Computed values

1. V2CrRh9 [P4/mmm]: r2SCAN meta-GGA average net Bader charge per V atom 1.29 e, average net Bader charge per Cr atom 1.01 e, average net Bader charge per Rh atom -0.40 e
2. MgZnAl [P-62m]: r2SCAN meta-GGA average net Bader charge per Mg atom 1.56 e, average net Bader charge per Zn atom -2.09 e, average net Bader charge per Al atom 0.53 e
3. ZnCoF5 [No. 2]: r2SCAN+U average net Bader charge per Zn atom 1.57 e, average net Bader charge per Co atom 2.01 e, average net Bader charge per F atom -0.72 e
4. Sc3CoGa3Sn2 [No. 189]: r2SCAN meta-GGA average net Bader charge per Sc atom 1.48 e, average net Bader charge per Co atom -0.96 e, average net Bader charge per Ga atom -0.25 e, average net Bader charge per Sn atom -1.36 e
5. C9H12N4O4S [No. 2]: r2SCAN+rVV10 average net Bader charge per C atom 0.76 e, average net Bader charge per H atom 0.17 e, average net Bader charge per O atom -1.20 e, average net Bader charge per N atom -1.04 e, average net Bader charge per S atom 0.05 e
6. Cs2NbBr4F2 [No. 12]: r2SCAN+rVV10 average net Bader charge per Cs atom 0.87 e, average net Bader charge per Nb atom 2.27 e, average net Bader charge per Br atom -0.65 e, average net Bader charge per F atom -0.71 e
7. C10H9N3O3 [No. 2]: r2SCAN+rVV10 average net Bader charge per C atom 0.33 e, average net Bader charge per H atom 0.22 e, average net Bader charge per O atom -1.22 e, average net Bader charge per N atom -0.56 e
8. Cs5IBr4 [No. 71]: r2SCAN+rVV10 average net Bader charge per Cs atom 0.83 e, average net Bader charge per I atom -0.80 e, average net Bader charge per Br atom -0.84 e
9. YV2Ir2 [I4/mmm]: r2SCAN meta-GGA average net Bader charge per Y atom 1.78 e, average net Bader charge per V atom 1.08 e, average net Bader charge per Ir atom -1.97 e
10. C14H12CuN4O4 [No. 15]: r2SCAN+rVV10 average net Bader charge per Cu atom 1.17 e, average net Bader charge per C atom 0.50 e, average net Bader charge per O atom -1.24 e, average net Bader charge per N atom -1.33 e, average net Bader charge per H atom 0.18 e
11. Ba3In3Sn8 [No. 71]: r2SCAN meta-GGA average net Bader charge per Ba atom 1.24 e, average net Bader charge per In atom -0.10 e, average net Bader charge per Sn atom -0.43 e
12. MnAuAsO [No. 129]: r2SCAN meta-GGA average net Bader charge per Mn atom 1.48 e, average net Bader charge per Au atom -0.16 e, average net Bader charge per As atom 0.00 e, average net Bader charge per O atom -1.31 e